Computed values

formula & symmetry & functional & result \\
\hline
SiAs & Cmc2$_{1}$ & r²SCAN+rVV10 & nearest-neighbour spacing d(Si–Si) 2.33 Å; nearest-neighbour bond length d(Si–As) 2.37 Å \\
Y$_{3}$Mg$_{2}$Ga & P$\bar{3}$m1 & r2SCAN & nearest-neighbour bond length d(Y–Mg) 3.17 Å; nearest-neighbour bond length d(Y–Ga) 3.18 Å \\
Sr2MnMoO6 & I4/m & r²SCAN+U & nearest-neighbour bond length d(Mo–O) 1.92 Å; nearest-neighbour bond length d(Mn–O) 2.13 Å; nearest-neighbour bond length d(Sr–O) 2.58 Å \\
Cu$_{2}$AuIn$_{4}$ & R$\bar{3}$m & r2SCAN & nearest-neighbour bond length d(Cu–Au) 2.60 Å; nearest-neighbour bond length d(Cu–In) 2.67 Å \\